First-principles data

formula  symmetry  case  theory  remark  result
CaCu5-type Ni$_5$Y (10-11)  -  top layer a half-occupied layer of Ni, then YNi$_2$  r2SCAN meta-GGA  -  work function 3.89 eV
CaLaZn$_4$  F-43m, No. 216  -  DFT (PBEsol)  -  volume 19.7 Å³/atom
F$_8$Mn$_3$Zn  C222, No. 21  -  r2SCAN+U  -  magnetic moment 0.42 μB/atom
O$_6$Pd$_3$PtRb$_2$  R-3m, No. 166  -  r2SCAN meta-GGA  -  energy above hull 0.0 meV/atom; cohesive energy 3.98 eV/atom; density 6.08 g/cm³; formation energy with spin-orbit coupling -0.941 eV/atom
Nb$_2$Si$_6$W  C222, No. 21  neutral niobium on the tungsten site, 36-atom cell, from the pure elements  PET-MAD-S 1.6 (machine-learned potential)  -  formation energy -0.95 eV
hexagonal perovskite Ba$_5$O$_{15}$Ta$_4$ (01-11)  -  top layer Ba, then O, from the bulk band edges  HSE06 hybrid DFT  -  surface electron affinity 1.00 eV
HfLi$_2$O$_3$  C2/c, No. 15  mobile electrons  HSE06 + spin-orbit coupling  -  highest power factor over relaxation time (with a coefficient of at least 100 microvolt per K, 300 K) 5.1 ×10¹⁰ W/(m K² s)
BiBr$_6$In  C2, No. 5  -  HSE06 hybrid DFT  -  computed band gap 3.51 eV
Ba2LaNbO6  C2/m  N on O's site, site 8j at 0.04 0.27 0.32  r2SCAN with HSE06 band edges  further charges may be stable  zero phonon line (electron capture at charge 0) 2.76 eV; relaxation energy (electron capture at charge 0) 1.32 eV; mean phonon energy (electron capture at charge 0) 45 meV; lower bound on the Huang Rhys factor (electron capture at charge 0) 29.2; classical barrier to nonradiative capture (electron capture at charge 0) 0.39 eV; emission peak if radiative (electron capture at charge 0) 1.44 eV
IrMoRh$_4$  Cmmm, No. 65  -  r2SCAN meta-GGA  -  reflectance (450 nm) 72 %; reflectance (550 nm) 75 %; reflectance (633 nm) 76 %; reflectance (650 nm) 76 %
C$_2$MoTa$_2$  I4/mmm, No. 139  -  r2SCAN meta-GGA  -  volume 12.1 Å³/atom
CaCo$_4$Si$_6$  I-42m, No. 121  -  r2SCAN meta-GGA  -  states at the Fermi level 0.30 per eV per atom